DFT results

Within HSE, selenium replacing oxygen in amorphous InO (atomic ratio In:O = 40:60) (remark: this method missed its lab check; a learned potential made the glass; often inside a band) is found to have a standard deviation over sites of the vertical level above valence band (charge +1 to 0) of 0.23 eV.
Within HSE, CaPb2MgTe2O12 in P-3 is found to have a computed band gap of 3.13 eV.
Cs2Mg3GeAs4 in C222 was studied in r²SCAN+rVV10, where its volume equals 28.3 Å³/atom.
VCrFe2 in Cmm2 was studied in r²SCAN + SOC, where its orbital moments (spins along a, V) equals -0.008 μB, its orbital moments (spins along a, Cr) equals -0.005 μB, its orbital moments (spins along b, V) equals -0.011 μB and its orbital moments (spins along b, Cr) equals -0.003 μB.
Ba2IrPd3Sn4 in P-4m2 was studied in r²SCAN, where its shear modulus equals 19.1 GPa, its Young's modulus equals 53.1 GPa, its Poisson ratio equals 0.39, its density equals 8.65 g/cm³, its hydrostatic bulk modulus equals 78.1 GPa and its universal anisotropy index equals 0.86.
Nb13In3 in Amm2 was studied in r²SCAN, where its elastic constant (C44) equals 39.8 GPa, its elastic constant (C55) equals 48.0 GPa and its elastic constant (C66) equals 45.0 GPa.
Within r²SCAN, BaCu2F7 in C2/c (temp. 300 K) is found to have a frequency below which heat is carried in 100 nm grains (50%) of 51 cm-1 and a frequency below which heat is carried in 100 nm grains (90%) of 161 cm-1.
La2MgIr4Si3 in P-4m2 was studied in r²SCAN, where its permittivity at 633 nm (ε1) equals 5.4 and its permittivity at 633 nm (ε2) equals 16.
Within r²SCAN with HSE06 band edges, aluminum replacing silicon in Li2MgSi in P-43m (in the growth regime where the defect forms most readily) is found to have a formation energy with Fermi level in mid gap of 0.51 eV.
V3GaO8 in Cm (-3.6% uniaxial deformation along [010]) was studied in SevenNet-l3i5 (machine-learned potential), where its lowest optical phonon at the zone centre (negative if imaginary) equals 100.5 cm⁻¹.
Within r²SCAN, FeNi2Rh5 in I4/mmm is found to have a formation energy of -0.03 eV/atom.
Within HSE, BaBi2O4 in C2/m is found to have a formation energy of -1.67 eV/atom.